Calculated properties

- Ca₂Zn₃Ga₄Si in P4̄m2: r²SCAN imaginary part of the interband dielectric function at 0.5 eV 28, imaginary part of the interband dielectric function at 0.75 eV 28, imaginary part of the interband dielectric function at 1 eV 24, imaginary part of the interband dielectric function at 1.25 eV 16, imaginary part of the interband dielectric function at 1.5 eV 20, imaginary part of the interband dielectric function at 2 eV 24
- Rb₁₆MgFe₁₅F₄₈ in Fmmm: r2SCAN+U density 4.50 g/cm3, decomposition energy (negative if stable) 1 meV per atom
- BeZnSn₂As₄ in I4̄, Li_Be defect, growth conditions most conducive to defect formation: r2SCAN with HSE06 band edges defect formation energy at the valence band maximum (q = 0) 0.88 eV, defect formation energy at the valence band maximum (q = -1) 0.91 eV
- CaO₂ (calcium peroxide) in Immm: HSE06+BSE lowest direct exciton binding energy 2.006 eV, n_BSE(589 nm) 1.817 [lab value: CaO2 (tetragonal, I4/mmm): refractive index = 1.895 (at 589 nm)]